Within r2SCAN+rVV10, Be2HgS3 (Fdd2) is found to have a magnetic moment per formula unit of 0.00 μB.
full-Heusler Co2GaZr was studied in r2SCAN (remark: other calculations of this phase find no net moment), where its magnetic moment equals 1.01 μB per formula unit.
Within r2SCAN, CoRh2Se2 (Ibam) is found to have a magnetic moment per formula unit of 0.00 μB.
Ni2SbTb5 (I4/mcm) was studied in r2SCAN (remark: 4f moments left out), where its total spin moment equals 0.00 μB/formula unit.
CoInNiTi (F-43m) was studied in r2SCAN, where its magnetic moment equals 1.98 μB per formula unit.
UPb (Pm-3m) was studied in rVV10 (remark: another spin order may be lower), where its magnetic moment equals 3.43 μB/formula unit.
Within r2SCAN+U, Y2CrVO8 (F222) is found to have a magnetic moment per formula unit of 1.00 μB.
Cu11Se6 (P-1) was studied in r2SCAN, where its total spin moment equals 0.00 μB per formula unit.
Within r2SCAN, K3Na2F5 (I4/mmm) is found to have a net magnetic moment of 0.00 μB per formula unit.
ScMnCo4Sn2 (I41/amd) was studied in PBEsol, where its net moment per formula unit equals 6.04 μB.
C5Mo2TiW2 (P3m1) was studied in OFR2 (remark: another spin order may be lower), where its magnetic moment equals 0.62 μB per formula unit.
Mn5PSi2 (I4/mcm) was studied in r2SCAN, where its net magnetic moment equals 0.00 μB per formula unit.